{"compound": "CoPt₃Ni₂Si₃", "space_group": "P3m1", "method": "PBE", "conventional cell volume (9 atoms) [Å³]": 132.7}
{"compound": "CsVBr₃", "space_group": "P6₃/mmc", "method": "SevenNet-0 (machine-learned potential)", "conventional cell volume (10 atoms) [Å³]": 338.6}
{"compound": "Ga₃AlAs₂Sb₂", "space_group": "R3m", "method": "r2SCAN", "conventional cell volume (hexagonal axes) [Å³]": 622.3, "number of atoms in the cell": 24}
{"compound": "PtGeI₆", "space_group": "R3", "method": "rev-vdW-DF2", "conventional cell volume (hexagonal axes) [Å³]": 848.2, "number of formula units Z": 3, "volume per atom [Å³]": 35.34}
{"compound": "TiGa₂", "space_group": "Cmcm", "method": "r2SCAN", "conventional cell volume (12 atoms) [Å³]": 190.2, "volume per atom [Å³]": 15.85}
{"compound": "Zr₂FeCoIr₄B₂", "space_group": "P4/mbm", "method": "r2SCAN", "conventional cell volume [Å³]": 262.2, "number of formula units Z": 2}
{"compound": "CeTa3O9", "space_group": "C2/m", "method": "r2SCAN+U", "conventional cell volume [Å³]": 626.1, "number of formula units Z": 4}
{"compound": "TaNb3Ni4Ga4", "space_group": "P-43m", "method": "PBEsol", "conventional cell volume [Å³]": 183.2, "number of formula units Z": 1}
{"compound": "rhombohedral lanthanum gallate", "method": "HSE06", "conventional cell volume (hexagonal axes) [Å³]": 352.5, "number of atoms in the cell": 30, "volume per atom [Å³]": 11.75}
{"compound": "PbAu₂O₃(O₂)", "space_group": "P1̄", "method": "r2SCAN+rVV10", "conventional cell volume [Å³]": 224.0, "number of atoms in the cell": 16}
{"compound": "La4GaSnGe4", "space_group": "P4/m", "method": "PET-OMat-S (machine-learned potential)", "conventional cell volume [Å³]": 260.4, "number of formula units Z": 1}
{"compound": "Dy₂Te₄SO₁₄", "space_group": "P1̄", "method": "r2SCAN", "conventional cell volume [Å³]": 604.8, "number of atoms in the cell": 42}
{"compound": "InAlP₂", "space_group": "Pmc2₁", "method": "CHGNet 0.3.0 (machine-learned potential)", "conventional cell volume [Å³]": 184.4, "number of formula units Z": 2}
{"compound": "MnCu3Al6", "space_group": "P3m1", "method": "MACE-MPA-0 (machine-learned potential)", "conventional cell volume (10 atoms) [Å³]": 148.0}
{"compound": "Sb3GaP4", "space_group": "P3m1", "method": "LDA", "remark": "doubtful: it relaxed to a cell whose proportions differ from the given one's by over 8%", "conventional cell volume (Z = 1) [Å³]": 217.6, "volume per atom [Å³]": 27.20}
{"compound": "BaSrRuO₄", "space_group": "I4mm", "method": "PET-MAD-S 1.6 (machine-learned potential)", "conventional cell volume [Å³]": 201.0, "number of formula units Z": 2}